DFT results

Compound	Space group	Functional	Remark	Total magnetic moment per atom [μB/atom]
Y8RhZn2	C2/m	r2SCAN meta-GGA	-	0.03
Am6MoO12	R-3	r2SCAN meta-GGA	-	1.89
UIr2Si2	P4/nmm	PBEsol+SOC	not the ground state; doubtful	0.15
2H-VS2	-	r²SCAN+rVV10	-	0.32
SnSi5	I-4m2	r2SCAN meta-GGA	-	0.00
CrHfO5	C2/m	r²SCAN+rVV10	-	0.00
Sr2CuF6	Cmce	r2SCAN meta-GGA	-	0.11
ThS2	P63/mmc	HSE06+D3	-	0.00